{"compound": "monoclinic Rb3PrSm2Se6", "space_group": "C2/m, monoclinic", "method": "r2SCAN+rVV10", "atomic volume [Å3/atom]": 31.8}